Computed values

Task: estimate the GGA-PBEsol result for Co3TlAl2 (space group P4/mmm).
Answer: volume 12.7 Å³ per atom

Task: estimate the r²SCAN result for Sr2Rh4InSb3 (space group P-4m2).
Answer: electrons per atom (filled shells, Sb 5s) 1.6, band centre from the Fermi level (filled shells, Sb 5s) -10.14 eV, electrons per atom (filled shells, Sb 5p) 3.5 and band centre from the Fermi level (filled shells, Sb 5p) -3.68 eV